Computed values

Q: What does r²SCAN+rVV10 give for Fe2S3 (Cmc21)?
A: The magnetic moment is 0.00 μB per formula unit.

Task: estimate the MGGAC result for Cd2Co3 (P4/mmm, No. 123) (remark: another spin order may be lower).
Answer: magnetic moment 5.26 μB per formula unit

Task: estimate the r2SCAN result for Sn2In7Cu3S16 (Pmm2, No. 25).
Answer: magnetic moment 0.00 μB per formula unit

Task: estimate the r²SCAN+rVV10 result for PuAu2Br6 (C2/c, No. 15).
Answer: magnetic moment 0.00 μB per formula unit

Task: estimate the PBE result for Al2Ca3Ge2 (Immm, No. 71).
Answer: magnetic moment 0.00 μB per formula unit

Q: What does r2SCAN give for K4OCl2 (I4/mmm)?
A: The magnetic moment is 0.00 μB per formula unit.

Q: What does r2SCAN give for RbLi(NO3)2 (Pc)?
A: The magnetic moment is 0.00 μB per formula unit.

Q: What does HSEsol give for BiCuTeBr2 (R3m)?
A: The magnetic moment is 0.00 μB per formula unit.

Task: estimate the r2SCAN result for Tc5Si3 (I4/mcm, No. 140).
Answer: magnetic moment 0.00 μB per formula unit

Task: estimate the r2SCAN result for Sc4CoBi (C2/c).
Answer: magnetic moment 0.2 μB per formula unit

Q: What does r2SCAN give for NiPrP2 (I-4m2, No. 119) (remark: 4f moments left out)?
A: The magnetic moment is 0.00 μB per formula unit.

Q: What does r2SCAN give for Sc3C2Cl (P63/mmc, No. 194)?
A: The magnetic moment is 0.00 μB per formula unit.

Q: What does PBE give for Mn2SbBi (P-6m2, No. 187)?
A: The magnetic moment is 6.77 μB per formula unit.

Q: What does r²SCAN+U+rVV10 give for V3TeBr7 (P1, No. 1)?
A: The magnetic moment is 6.00 μB per formula unit.

Q: What does r²SCAN+rVV10 give for ZrRb2Se3 (Cmcm, No. 63)?
A: The magnetic moment is 0.00 μB per formula unit.

Q: What does r2SCAN give for TaSi2P4 (P63/mmc)?
A: The magnetic moment is 0.00 μB per formula unit.